Calculations on Hg2SeTe (R-3m) with PBE yield a unit cell volume (hexagonal axes) of 320.1 Å³, a number of formula units Z of 3 and a volume per atom of 26.68 Å³.
Calculations on Co2NBr (P3m1) with PET-OMat-S (machine-learned potential) yield a cell volume V (4 atoms) of 56.88 Å³ and a volume per atom of 14.22 Å³.
Calculations on Ba2Sc2O5 (Pbam) with rigid-ion Morse (force field) yield a unit cell volume of 284.0 Å³ and a number of formula units Z of 2.
Calculations on SrPtSn3 (Fmm2) with PBEsol yield a cell volume V (Z = 4) of 514.9 Å³.
Calculations on Cr2MoGe (Ama2) with PBEsol yield a volume of the conventional unit cell (Z = 4) of 204.2 Å³.
With r²SCAN, we obtain for Mg2ZrCr (P4/nmm) a unit cell volume of 1619 Å³ and a number of formula units Z of 20.
Calculations on Al2Mn3PdZr2 (P3m1) with r2SCAN+rVV10 yield a unit cell volume (8 atoms) of 137.5 Å³.
With SevenNet-l3i5 (machine-learned potential), we obtain for B2NP (P3m1) (remark: doubtful: it relaxed to a cell whose proportions differ from the given one's by over 8%) a unit cell volume of 32.25 Å³ and a number of atoms in the cell of 4.
With PBEsol, we obtain for Ba2TiO4 (Fmm2) a unit cell volume (28 atoms) of 418.9 Å³ and a volume per atom of 14.96 Å³.
With r²SCAN, we obtain for Ca2SrGeS4 (P2_1/c) a cell volume (32 atoms) of 776.3 Å³.
Calculations on tolbachite (CuCl2) with LDA yield a volume of the unit cell (Z = 2) of 117.0 Å³ and a volume per atom of 19.49 Å³.
With r²SCAN, we obtain for CoHfYAs2 (P6_3mc) a unit cell volume of 187.1 Å³, a number of formula units Z of 2 and a volume per atom of 18.71 Å³.
Calculations on LaBaO2 (P2/m) with r²SCAN yield a unit cell volume of 527.8 Å³, a number of atoms in the cell of 24 and a volume per atom of 21.99 Å³.
With r2SCAN+rVV10, we obtain for Bi2ZnSr (I4/mmm) a cell volume V (Z = 4) of 468.2 Å³ and a volume per atom of 29.26 Å³.
With r2SCAN+rVV10, we obtain for NaGeTaS5 (P-1) a unit cell volume (Z = 2) of 369.0 Å³ and a volume per atom of 23.06 Å³.
Calculations on SnHf3O8 (Immm) with PET-OMat-S+D3(BJ) (machine-learned potential) yield a cell volume of 300.7 Å³ and a number of atoms in the cell of 24.
With TM, we obtain for Pt2ZnGa2 (P-3m1) a unit cell volume (Z = 1) of 79.81 Å³.
With SCAN, we obtain for Pb2STe (R-3m) a unit cell volume (hexagonal axes) of 360.8 Å³, a number of atoms in the cell of 12 and a volume per atom of 30.07 Å³.
With r²SCAN, we obtain for LiY2CuGe2 (P21/m) a conventional cell volume of 231.4 Å³ and a number of atoms in the cell of 12.
Calculations on Ruddlesden-Popper FeSr2O4 with r²SCAN yield a cell volume of 182.6 Å³, a number of formula units Z of 2 and a volume per atom of 13.04 Å³.
Calculations on Mo4Ti (I4/m) with r²SCAN yield a unit cell volume of 156.1 Å³, a number of formula units Z of 2 and a volume per atom of 15.61 Å³.
With vdW-DF-C09, we obtain for Pt3Ni3As2 (P-4m2) a unit cell volume of 109.1 Å³ and a number of formula units Z of 1.
Calculations on Sc2YN3 (Cmcm) with r²SCAN yield a unit cell volume (Z = 4) of 351.3 Å³ and a volume per atom of 14.64 Å³.
With r²SCAN, we obtain for KNa3Au2As2 (Pm) a cell volume V of 194.9 Å³ and a number of atoms in the cell of 8.